Simulation summary

Ba4Sm2Cu2O9 (P-4n2)
functional: r²SCAN+U
maximum atomic-sphere spin moment excluding 4f moments: 0.58 Bohr magnetons
energy difference E_non-AM − E_AM between the most stable non-altermagnetic and altermagnetic orders: -113 meV per magnetic atom

HfTe3 (P2_1/m), neutral V_{Hf}, Hf-rich
functional: r²SCAN+rVV10
formation enthalpy: 4.50 eV

(0001) MgAl2Si2 surface (P-3m1), outermost layer half a plane of Mg, subsurface Si
functional: r2SCAN
tensile surface stress τ averaged over in-plane directions: -1.0 N/m

Sr3La2N4 (C2/m)
functional: r2SCAN
cell volume per atom: 21.6 A^3/atom

AgIn5Se8 (P-42m), temperature: 300, mass of: Ag, mass: 54.0
functional: Boltzmann equation in r²SCAN+rVV10, with Ag's mass set to 54
off-diagonal share of the phonon thermal conductivity at 300 K from r2SCAN Boltzmann transport with one atomic species assigned a different mass: 5.89 %
four-phonon scattering fraction for heat-carrying modes at 300 K from the Boltzmann transport equation with r2SCAN and an altered atomic mass for one element: 21.4 %
phonon MFP at 50% κ_L accumulation at 300 K from the r2SCAN BTE with the atomic mass of one element modified: 29.6 nm
κ_L along a at 300 K (BTE, r2SCAN, one element's mass modified): 2.73 W/m-K
phonon thermal conductivity along the b axis at T = 300 K from r²SCAN Boltzmann transport calculations with the mass of one atomic species modified: 2.73 W/m-K
r²SCAN Boltzmann transport lattice thermal conductivity κ_lat along c at 300 K with an artificial mass for one element: 1.12 W/m-K

BaBe2Si2O7 (Pmn2_1), Li_{Be}, in the growth that favours it most
functional: r²SCAN with HSE06 band edges
formation energy (charge +1, Fermi level at VBM): 1.63 eV
formation energy (charge 0, Fermi level at VBM): 1.74 eV
formation energy (charge -1, Fermi level at VBM): 3.58 eV

Ta2RhAl3 (P63/mmc)
functional: SevenNet-l3i5 (machine-learned potential)
cell volume per atom: 15.6 A^3/atom

Ca3Ag2Au4 (C2/m)
functional: r2SCAN
rigidity modulus: 16.8 GPa
Young's modulus of elasticity: 46.3 GPa
transverse contraction ratio: 0.38
calculated density: 9.13 g/cm3
incompressibility K: 56.9 GPa
A^U: 1.3

TlAgPbAs2S5 (P-1)
functional: r²SCAN+rVV10
rigidity modulus: 12 GPa
Young's modulus of elasticity: 33 GPa

Ba3Hf2MoO9 (C2/m)
functional: r²SCAN+U
rms displacement u_rms of Ba along [100] at T = 298 K: 0.078 Å
root-mean-square displacement of barium atoms along b at 298 K: 0.078 Å
u_rms,∥c(Ba, 298 K): 0.078 Å
rms displacement u_rms of Hf along [100] at T = 298 K: 0.052 Å
root-mean-square displacement of hafnium atoms along b at 298 K: 0.052 Å
u_rms,∥c(Hf, 298 K): 0.052 Å

Dy2B4C (Immm)
functional: r²SCAN + spin-orbit coupling
remark: The undoped crystal's own electrons and holes change the coefficient by 10 μV/K or more up to 10²¹ per cm³ at 300 K, up to 10²¹ at 600 K and up to 10²¹ at 900 K, and the second set's often at heavier doping and lower temperature too. Those values, of which some even have their sign reversed, hang on the overlap, and on giving electrons and holes the same relaxation time. r2SCAN can close a real gap
thermopower of the undoped material at 300 K assuming DOS-proportional scattering: -18 μV/K
thermopower of the undoped material at 600 K assuming DOS-proportional scattering: -27 μV/K
thermopower of the undoped material at 900 K assuming DOS-proportional scattering: -32 μV/K

(10-10) La3MgBi5 surface (P6_3/mcm), outermost layer La, subsurface Bi
functional: r²SCAN+rVV10
La surface-atom displacement along the outward normal, referenced to the slab center: -0.31 Å

Tl2MnSiS4 (I-42m)
functional: r2SCAN
remark: doubtful
hole effective mass (harmonic mean over directions): 2.292 m_e

(010) γ-Y2Si2O7 surface, outermost layer O, subsurface O and Y, from the bulk band edges
functional: r2SCAN
CBM depth below vacuum: 1.61 eV

Tl2HgPu3O12 (P-1)
functional: r²SCAN+U
VBM offset between the two spin channels: 0.05 eV
E_CBM(opposite spin) − E_CBM: 0.12 eV

Th3Si2 (P4/mbm)
functional: revPBE
enthalpy of formation: -0.65 eV per atom
experiment: formation enthalpy = -284.9 kJ/mol, or -0.5906 eV/atom (tetragonal, 298 K)

Rb2KRuOF5 (I4mm)
functional: r2SCAN
max. atomic-sphere spin moment m_s: 0.90 Bohr magnetons

Mn3CoRu2As3 (Amm2)
functional: r2SCAN
incompressibility K: 150 GPa

YMg9Zn2 (I4_1/amd)
functional: r2SCAN
enthalpy of formation: -0.06 eV per atom

HfO2(011) (Pbca) with an Au(111) overlayer
functional: r²SCAN+rVV10 with HSE06 band edges
remark: this method failed a lab check: a barrier's change between two metals on one substrate
E_c − E_F at the interface: 3.20 eV
E_F − E_v at the interface: 2.81 eV
experiment: Au on HfO2: Schottky barrier for electrons = 3.7 eV (film, internal photoemission)

La2ScInO6 (P2_1/c), at 600 K
functional: r2SCAN
intragrain lattice thermal conductivity along a for a grain size of 100 nm: 1.9 W/m-K
b-axis κ_ph within one 100 nm crystallite: 1.7 W/m-K
intragrain lattice thermal conductivity along c for a grain size of 100 nm: 1.8 W/m-K

anti-K2NiF4-type Sr4P2O
functional: r²SCAN+rVV10
B/G: 1.48
speed of sound (longitudinal): 5.24 km s⁻¹
shear sound velocity: 3.12 km s⁻¹
mean acoustic wave velocity: 3.46 km s⁻¹
Debye temp.: 347 K
amorphous limit of the lattice thermal conductivity: 0.73 W/m-K

F-43m SiC(110) on Fm-3m ScN(100), fit 2
functional: r²SCAN+rVV10 with HSE06 band edges
valence band offset (SiC relative to ScN): 0.0462 eV
conduction band offset (SiC relative to ScN): 1.35 eV

K2SrMnCl6 (P2_1/c)
functional: r²SCAN+U+rVV10
V_zz(K): -0.91 ×10²¹ V/m²
asymmetry parameter η of the K EFG tensor: 0.39
modulus of the potassium nuclear quadrupole coupling e²Qq/h: 1.32 MHz
highest K NQR frequency: 0.677 MHz
V_zz(Sr): 0.58 ×10²¹ V/m²
asymmetry parameter η of the Sr EFG tensor: 0.80

SrCaRuH6 (F-43m)
functional: r²SCAN+D3(BJ)
calculated energy gap: 2.73 eV

tetragonal PbTiO3(100) deposited on Bi2In4S9(100)
functional: r²SCAN+rVV10 with HSE06 band edges
valence band offset (PbTiO3 relative to Bi2In4S9): -0.04 eV

AgInTeS4 (Imma)
functional: r²SCAN + spin-orbit coupling
remark: The undoped crystal's own electrons and holes change the coefficient by 10 μV/K or more up to 10¹⁸ per cm³ at 600 K and up to 10¹⁹ at 900 K, and the second set's often at heavier doping and lower temperature too. Those values, of which some even have their sign reversed, hang on the gap, and on giving electrons and holes the same relaxation time. r2SCAN usually makes a gap too narrow. HSE06 gives these bands a gap of 1.16 eV
σ/τ at zero doping and T = 600 K: 0.0066 ×10¹⁸ per Ω m s
σ/τ at zero doping and T = 900 K: 0.15 ×10¹⁸ per Ω m s

Ga2GeO5 (Pnnm), at 300 K
functional: r2SCAN
lattice component of thermal conductivity (κ_l): 3.1 W/m-K
isotopically pure κ_ph: 3.2 W/m-K
phonon thermal conductivity for a grain size of 100 nm: 2.6 W/m-K
lattice thermal diffusivity: 1.3 mm²/s
ρc_v: 2.43 MJ/(m³ K)
heat-capacity-weighted anharmonic linewidth-to-frequency ratio in percent: 3.1

Ba2CaIn2As4 (C2/m), n-type conduction
functional: r²SCAN + spin-orbit coupling
remark: The undoped crystal's own electrons and holes change the coefficient by 10 μV/K or more up to 10¹⁸ per cm³ at 600 K and up to 10¹⁹ at 900 K, and the second set's often at heavier doping and lower temperature too. Those values hang on the gap, and on giving electrons and holes the same relaxation time. r2SCAN usually makes a gap too narrow. HSE06 gives these bands a gap of 0.76 eV
maximum S²σ/τ at 300 K for abs(S) ≥ 100 μV/K: 4.3 ×10¹⁰ W/(m K² s)

Sc3SeTe2 (Immm)
functional: PBEsol
softest optical mode frequency at q = 0 (negative if unstable): 49.74 cm-1

NbBS (R-3m)
functional: r²SCAN+rVV10
CIE L*: 71
CIE a*: -1
b*: 1
CIELAB chroma C*: 2

K2GaSb2 (Pnma)
functional: r²SCAN+rVV10 shifted to the HSE06 gap
static index of refraction (electronic only): 2.81
ε_∞: 7.92
index of refraction at 589 nm: 3.65
optical birefringence (λ → ∞): 0.888
double refraction for 589 nm light: 2.238
energy at which direct absorption first reaches 1 per micrometre: 1.64 eV